crystal & symmetry & case & functional & remark & result \\
\hline
tetragonal Ca5Ge3H & I4/mcm, tetragonal & - & r2SCAN & - & E_form -0.74 eV/atom \\
tetragonal germanium phosphide & I4mm, tetragonal & - & r2SCAN & - & elastic stiffness C11 238 GPa; elastic stiffness C12 39.1 GPa; elastic stiffness C13 16.7 GPa; elastic stiffness C33 165 GPa; elastic stiffness C44 31.4 GPa; elastic stiffness C66 78.0 GPa \\
Cs2LuMg2ScSe6 & P21/c & - & r2SCAN+rVV10 & - & mean atomic volume 29.5 Å³/atom \\
tetragonal AlAu & I4/mcm, tetragonal & (101) face, 10.5 Å slab & r2SCAN & - & surface energy γ 1.12 J/m2 \\
tetragonal Li6S2Se & I4/mmm, tetragonal & -1.5% equibiaxial strain in (001) & r2SCAN & - & calculated Eg 3.57 eV \\
cubic gallium arsenide & F-43m, cubic & migration of the Be interstitial, zinc-blende, q=+2 & HSE06 & - & 3D migration barrier 0.74 eV \\
Cs2Li2SiSe4 & P-1 & - & r2SCAN+rVV10 & - & calculated direct gap Eg^dir 2.89 eV \\
NiTe & R-3m & - & r2SCAN+rVV10 & - & Im ε_inter at ħω = 0.5 eV 26; Im ε_inter at ħω = 0.75 eV 45; Im ε_inter at ħω = 1 eV 35; Im ε_inter at ħω = 1.25 eV 25; Im ε_inter at ħω = 1.5 eV 21; Im ε_inter at ħω = 2 eV 11 \\
CaCr2O4 & Pmmn & - & r2SCAN+U & - & √⟨u_a²⟩ of O at 298 K 0.068 angstrom; r.m.s. amplitude of vibration of oxygen parallel to the b axis at 298 K 0.070 angstrom; √⟨u_c²⟩ of O at 298 K 0.066 angstrom \\
tetragonal Ga4Ti2Er & I4/mmm, tetragonal & - & r2SCAN & - & Curie-Weiss temperature ΘCW (4f moments not included) 263 K \\
InSbSe2 & R-3m & - & r2SCAN+rVV10 & - & absorption cross section per unit volume of a small sphere in water from 400 to 700 nm 12 μm²/μm³; absorption cross section per unit volume of a small sphere in water from 700 to 1350 nm 2.2 μm²/μm³ \\
Cd5TeS4 & I-4m2 & interstitial H, in the growth that favours it most & r2SCAN+rVV10 with HSE06 band edges & - & E_form (EF at midgap) 1.44 eV \\
a-ZnO-SnO2-In2O3 (22.6 mol% SnO2 and 2.6 mol% In2O3, balance ZnO) & - & - & r2SCAN+rVV10 & a learned potential made the glass & harmonic phonon specific heat at 100 K 0.208 kJ/(kg K); harmonic phonon specific heat at 150 K 0.297 kJ/(kg K); harmonic phonon specific heat at 200 K 0.364 kJ/(kg K); harmonic phonon specific heat at 250 K 0.412 kJ/(kg K); harmonic phonon specific heat at 300 K 0.447 kJ/(kg K); harmonic phonon specific heat at 400 K 0.489 kJ/(kg K) \\
Hf2Ta2NbC5 & I4/mmm & - & SevenNet-l3i5 (machine-learned potential) & without LO-TO splitting & top zone-centre optical mode 617 1/cm \\
MoRh16Pt7 & Cm & (11-1) surface & r2SCAN & - & surface energy γ 2.46 J/m2 \\
InSe(0001) [P6_3/mmc]/Al4CO4(110) & - & - & r2SCAN+rVV10 with HSE06 band edges & - & valence-band edge of the film above that of the substrate 1.28 eV; conduction-band edge of the film above that of the substrate -2.81 eV \\
Ba10CuRu4O20 & I4/m & - & HSE06 & - & calculated Eg 0.15 eV \\
bcc iron & Im-3m, cubic & uniaxial ε_[111] = -2.4%, ε⊥ = 0 & PBEsol+DMFT & - & maximum long-time d-shell magnetic moment in the paramagnetic phase 1.563 μB; instantaneous d-shell moment (maximum over sites) 2.232 μB \\
CrNb5WO4 & P4/mmm & double counting: following, bands: pbesol, kelvin: 600 & PBEsol+DMFT at 600 K & - & magnetic-ion PDOS normalized to the total DOS at the poorer DMFT gap edge (0 when the gap is absent or determined by a wide band) 0.00 % \\
monoclinic samarium oxymolybdate & - & - & r2SCAN & - & c-axis hole mass mh,c 0.85 m_e \\
hexagonal Sc2Se & P6_3/mmc, hexagonal & - & r2SCAN & - & E_form -1.16 eV/atom \\
monoclinic ZrSi2O6 & Cm, monoclinic & at the lattice parameters of ZrTi2O6 & HSE06+BSE & - & binding energy of the lowest zero-momentum exciton 0.661 eV; spectral position of the lowest-energy bright exciton 4.156 eV; real part of the complex refractive index at 589 nm with excitonic effects 2.119 \\
tetragonal Ga3Pt12Nb & P4/mmm, tetragonal & - & r2SCAN & - & Drude plasma frequency 2.79 eV; RMS Fermi velocity 3.07 ×10⁵ m/s; electrical resistivity times electron MFP 21.1 ×10⁻¹⁶ Ω m²; lowest free-carrier plasma energy 2.57 eV; ħω_p (max) 2.90 eV; ρ × λ (best axis) 19.5 ×10⁻¹⁶ Ω m² \\
perovskite gadolinium manganite & - & - & RPBE & - & spin magnetic moment of Gd 6.79 μB; spin magnetic moment of Mn 3.18 μB \\
La on Ga2AsSb(110) & - & - & r2SCAN & - & energy per unit interface area -3.14 J/m2 \\
triclinic C10H6Br2AgI4N2 & P-1, triclinic & - & rVV10 & - & mean atomic volume 18.1 Å³/atom \\
tetragonal AlMg2CuSe4 & I-42m, tetragonal & - & HSE06 & - & calculated direct gap Eg^dir 2.72 eV; calculated fundamental gap including spin–orbit effects 2.70 eV \\
Pd9Cu2Te & P4/mmm & - & r2SCAN & - & Fermi-level DOS including spin-orbit effects 1.02 per eV per atom \\
tetragonal In2RhNi & P4/mmm, tetragonal & - & r2SCAN & - & E_form -0.29 eV/atom \\
wurtzite-stannite Cu2CdGeS4 & Pmn21 & Cu on Ge's site & r2SCAN with HSE06 band edges & - & unpaired electron count at charge 0 1; unpaired electron count at charge -1 2; unpaired electron count at charge -2 1 \\
orthorhombic Ga5Co6Ge & Cmmm, orthorhombic & (010) face, 18.1 Å slab & PBEsol & - & mean density of states in a window of roughly ±0.2 eV centred on EF 0.610 states/eV per atom; spin polarization near the Fermi level 17.67 %; max. atomic spin moment ms 0.366 μB \\
orthorhombic BiCdNa & Pnma, orthorhombic & (210) face & r2SCAN+rVV10 & - & surface energy γ 0.49 J/m2 \\